TbCoSi (space group P4/nmm, tetragonal) by r2SCAN meta-GGA -> Neel temperature without 4f moments 68 K, mean field temperature without 4f moments 97 K, magnon bandwidth 409 meV, fastest magnon speed 94 km/s, slowest magnon speed 64 km/s